| formula | symmetry | functional | result |
|---|---|---|---|
| Ga3CoLa3 | C2/m | r²SCAN | principal EFG component V_zz at the Co site 1.16 ×10²¹ V/m²; EFG asymmetry parameter η at the Co site 0.63; abs(C_Q) for Co 11.8 MHz; highest Co NQR frequency 2.42 MHz |
| BaPb2BrF5 | P4/nmm | r²SCAN | principal EFG component V_zz at the Ba site -0.74 ×10²¹ V/m²; EFG asymmetry parameter η at the Ba site 0.00; abs(C_Q) for Ba 4.23 MHz; highest Ba NQR frequency 2.11 MHz; principal EFG component V_zz at the Br site -2.25 ×10²¹ V/m²; EFG asymmetry parameter η at the Br site 0.00 |
| Co7Mn2Sc3 | R-3m | r²SCAN | principal EFG component V_zz at the Mn site -4.27 ×10²¹ V/m²; EFG asymmetry parameter η at the Mn site 0.00; abs(C_Q) for Mn 34.1 MHz; highest Mn NQR frequency 10.2 MHz |
| PdTlCsBr4 | Pmmm | r2SCAN+rVV10 | principal EFG component V_zz at the Br site 35.2 ×10²¹ V/m²; EFG asymmetry parameter η at the Br site 0.15; abs(C_Q) for Br 263 MHz; highest Br NQR frequency 132 MHz |
| Sn4PtCo | R-3m | r²SCAN | principal EFG component V_zz at the Co site -0.50 ×10²¹ V/m²; EFG asymmetry parameter η at the Co site 0.00; abs(C_Q) for Co 5.11 MHz; highest Co NQR frequency 1.10 MHz |
| Sn4InAg3Ca2 | P-4m2 | r²SCAN | principal EFG component V_zz at the Ca site 1.13 ×10²¹ V/m²; EFG asymmetry parameter η at the Ca site 0.30; abs(C_Q) for Ca 1.12 MHz; highest Ca NQR frequency 0.237 MHz; principal EFG component V_zz at the In site -4.52 ×10²¹ V/m²; EFG asymmetry parameter η at the In site 0.00 |
| Cu3PtNi2 | R-3m | r²SCAN | principal EFG component V_zz at the Cu site 2.28 ×10²¹ V/m²; EFG asymmetry parameter η at the Cu site 0.74; abs(C_Q) for Cu 12.1 MHz; highest Cu NQR frequency 6.60 MHz |
| Zr6In2H | Fm-3m | r²SCAN | principal EFG component V_zz at the Zr site -5.36 ×10²¹ V/m²; EFG asymmetry parameter η at the Zr site 0.00; abs(C_Q) for Zr 22.8 MHz; highest Zr NQR frequency 6.84 MHz; principal EFG component V_zz at the In site 0.00 ×10²¹ V/m²; principal EFG component V_zz at the H site 0.00 ×10²¹ V/m² |